{"compound": "RbTl₂CdCl₅", "space_group": "Immm", "method": "r²SCAN+rVV10", "EFG Vzz (Rb) [×10²¹ V/m²]": 2.00, "quadrupole asymmetry parameter for rubidium": 0.77, "modulus of the rubidium nuclear quadrupole coupling e²Qq/h [MHz]": 6.46, "highest pure quadrupole resonance frequency of rubidium [MHz]": 3.53, "EFG Vzz (Tl) [×10²¹ V/m²]": -7.47, "quadrupole asymmetry parameter for thallium": 0.27}
{"compound": "LaCrFe₁₁", "space_group": "Imm2", "method": "r2SCAN", "EFG Vzz (La) [×10²¹ V/m²]": 7.80, "quadrupole asymmetry parameter for lanthanum": 0.24, "modulus of the lanthanum nuclear quadrupole coupling e²Qq/h [MHz]": 38.9, "highest pure quadrupole resonance frequency of lanthanum [MHz]": 8.28, "EFG Vzz (Cr) [×10²¹ V/m²]": -2.85, "quadrupole asymmetry parameter for chromium": 0.76}
{"compound": "AcH₂At", "space_group": "P3̄m1", "method": "r²SCAN+rVV10", "EFG Vzz (Ac) [×10²¹ V/m²]": 9.99, "quadrupole asymmetry parameter for actinium": 0.00, "EFG Vzz (At) [×10²¹ V/m²]": 19.8, "quadrupole asymmetry parameter for astatine": 0.00}
{"compound": "NbRhPtZn", "space_group": "I4̄m2", "method": "r2SCAN", "EFG Vzz (Zn) [×10²¹ V/m²]": 0.88, "quadrupole asymmetry parameter for zinc": 0.00, "modulus of the zinc nuclear quadrupole coupling e²Qq/h [MHz]": 2.58, "highest pure quadrupole resonance frequency of zinc [MHz]": 0.774}
{"compound": "LiSb₃O₄Br₂", "space_group": "Amm2", "method": "r2SCAN", "EFG Vzz (Li) [×10²¹ V/m²]": 0.23, "quadrupole asymmetry parameter for lithium": 0.00, "modulus of the lithium nuclear quadrupole coupling e²Qq/h [MHz]": 0.219, "highest pure quadrupole resonance frequency of lithium [MHz]": 0.109, "EFG Vzz (O) [×10²¹ V/m²]": -6.76, "quadrupole asymmetry parameter for oxygen": 0.26}
{"compound": "Ni₄ZnIn", "space_group": "C2/m", "method": "r2SCAN", "EFG Vzz (Zn) [×10²¹ V/m²]": 3.36, "quadrupole asymmetry parameter for zinc": 0.03, "modulus of the zinc nuclear quadrupole coupling e²Qq/h [MHz]": 9.92, "highest pure quadrupole resonance frequency of zinc [MHz]": 2.98, "EFG Vzz (In) [×10²¹ V/m²]": 5.32, "quadrupole asymmetry parameter for indium": 0.98}
{"compound": "Mg2Ni3Ge", "space_group": "R-3m", "method": "r2SCAN", "EFG Vzz (Mg) [×10²¹ V/m²]": -0.60, "quadrupole asymmetry parameter for magnesium": 0.00, "modulus of the magnesium nuclear quadrupole coupling e²Qq/h [MHz]": 2.89, "highest pure quadrupole resonance frequency of magnesium [MHz]": 0.867, "EFG Vzz (Ni) [×10²¹ V/m²]": -3.42, "quadrupole asymmetry parameter for nickel": 0.97}
{"compound": "RbK₂AgF₆", "space_group": "P2₁/c", "method": "r2SCAN", "EFG Vzz (Rb) [×10²¹ V/m²]": -4.29, "quadrupole asymmetry parameter for rubidium": 0.36, "modulus of the rubidium nuclear quadrupole coupling e²Qq/h [MHz]": 13.9, "highest pure quadrupole resonance frequency of rubidium [MHz]": 7.07, "EFG Vzz (K) [×10²¹ V/m²]": 1.66, "quadrupole asymmetry parameter for potassium": 0.88}
{"compound": "La2MgAg4Ga3", "space_group": "P-4m2", "method": "r2SCAN", "EFG Vzz (La) [×10²¹ V/m²]": 6.77, "quadrupole asymmetry parameter for lanthanum": 0.27, "modulus of the lanthanum nuclear quadrupole coupling e²Qq/h [MHz]": 33.7, "highest pure quadrupole resonance frequency of lanthanum [MHz]": 7.17, "EFG Vzz (Mg) [×10²¹ V/m²]": -0.10, "quadrupole asymmetry parameter for magnesium": 0.00}
{"compound": "MgPt₃Sn₅", "space_group": "C2/c", "method": "r2SCAN", "EFG Vzz (Mg) [×10²¹ V/m²]": -0.12, "quadrupole asymmetry parameter for magnesium": 0.88, "modulus of the magnesium nuclear quadrupole coupling e²Qq/h [MHz]": 0.583, "highest pure quadrupole resonance frequency of magnesium [MHz]": 0.157}
{"compound": "MgGa₅", "space_group": "Cmmm", "method": "r2SCAN", "EFG Vzz (Mg) [×10²¹ V/m²]": -0.01}
{"compound": "Y3Mg3Pd2Ag", "space_group": "P-62m", "method": "r2SCAN", "EFG Vzz (Pd) [×10²¹ V/m²]": 8.10, "quadrupole asymmetry parameter for palladium": 0.00, "modulus of the palladium nuclear quadrupole coupling e²Qq/h [MHz]": 129, "highest pure quadrupole resonance frequency of palladium [MHz]": 38.8, "EFG Vzz (Ag) [×10²¹ V/m²]": 2.18, "quadrupole asymmetry parameter for silver": 0.00}
{"compound": "ScTi₂Cu₄", "space_group": "I4/mmm", "method": "r2SCAN", "EFG Vzz (Sc) [×10²¹ V/m²]": 0.47, "quadrupole asymmetry parameter for scandium": 0.00, "modulus of the scandium nuclear quadrupole coupling e²Qq/h [MHz]": 2.49, "highest pure quadrupole resonance frequency of scandium [MHz]": 0.533, "EFG Vzz (Ti) [×10²¹ V/m²]": 2.25, "quadrupole asymmetry parameter for titanium": 0.00}
{"compound": "C8H10N4O2", "space_group": "P21/c", "method": "r²SCAN+rVV10", "EFG Vzz (O) [×10²¹ V/m²]": 20.3, "quadrupole asymmetry parameter for oxygen": 0.82, "modulus of the oxygen nuclear quadrupole coupling e²Qq/h [MHz]": 12.6, "highest pure quadrupole resonance frequency of oxygen [MHz]": 3.42}
{"compound": "CrNi7", "space_group": "Fm-3m", "method": "r2SCAN", "EFG Vzz (Cr) [×10²¹ V/m²]": 0.00}
{"compound": "Ni3Bi2Se2", "space_group": "C2/m", "method": "r2SCAN", "EFG Vzz (Se) [×10²¹ V/m²]": 2.58, "quadrupole asymmetry parameter for selenium": 0.75}